formula, space group, case, method, remark, result, experiment
Heusler Co₂MnSn, -, ε_biax = +1.5% in the (001) plane, PBEsol, -, lowest optical phonon frequency at Γ (imaginary shown as negative) 197.7 1/cm, -
rhombohedral zirconium ditelluride, "R3̄m, No. 166", -, HSE06+D3(BJ), -, lowest optical phonon frequency at Γ (imaginary shown as negative) 104.7 1/cm, -
ThTeF2, Pmmn, -, HSE06, -, lowest optical phonon frequency at Γ (imaginary shown as negative) 63.63 1/cm, -
hexagonal C₂GaInSc₄, "P6̄m2, No. 187", -, PBEsol, -, lowest optical phonon frequency at Γ (imaginary shown as negative) 59.31 1/cm, -
trigonal sulfur, "P3₂21, No. 154", applied [11̄00]–[112̄0] shear of +2.4%, PET-OMat-S+D3(BJ) (machine-learned potential), -, lowest optical phonon frequency at Γ (imaginary shown as negative) 40.31 1/cm, -
orthorhombic Co₃LaPd₂, "Cmmm, No. 65", "[010] axis strained by -3%, remaining dimensions unchanged", PBEsol, -, lowest optical phonon frequency at Γ (imaginary shown as negative) 69.13 1/cm, -
tetragonal AgLiO₄Sr₂, "P4/mmm, No. 123", "[001] axis strained by +3%, remaining dimensions unchanged", AM05, -, lowest optical phonon frequency at Γ (imaginary shown as negative) 90.52 1/cm, -
C49 hafnium digermanide, -, -, r2SCAN, -, lowest optical phonon frequency at Γ (imaginary shown as negative) 77.55 1/cm, -
MnPd2, C2/m, -, SevenNet-0 (machine-learned potential), not the ground state, lowest optical phonon frequency at Γ (imaginary shown as negative) 66.30 1/cm, -
NbAuAl, P63/mmc, -, SevenNet-l3i5 (machine-learned potential), -, lowest optical phonon frequency at Γ (imaginary shown as negative) 15.59 1/cm, -
TaNb5S6, P-31m, +3% biaxial strain in the (0001) plane, MACE-MPA-0 (machine-learned potential), -, lowest optical phonon frequency at Γ (imaginary shown as negative) -83.57 1/cm, -
Hf2TiTe6, P-3m1, -, rev-vdW-DF2, -, lowest optical phonon frequency at Γ (imaginary shown as negative) 24.13 1/cm, -
IrRhZnGa, F-43m, -, PET-OMAD-S (machine-learned potential), -, lowest optical phonon frequency at Γ (imaginary shown as negative) 161.2 1/cm, -
tetragonal Ag₂GaLuS₄, "I4̄, No. 82", -, HSE12s, -, lowest optical phonon frequency at Γ (imaginary shown as negative) 38.09 1/cm, -
RbBe2F5, C2, +4.5% shear strain between [010] and [100], r2SCAN+D4, -, "lowest optical phonon frequency at Γ (imaginary shown as negative) 60.73 1/cm; orientationally averaged electronic relative permittivity εr,∞ 1.855; directionally averaged long-wavelength refractive index 1.362", unstrained RbBe2F5 (phase not stated): refractive index 1.332 (mean index)
monoclinic AgInMgTe₃, "Cm, No. 8", -, PET-MAD-S 1.6 (machine-learned potential), -, lowest optical phonon frequency at Γ (imaginary shown as negative) 27.76 1/cm, -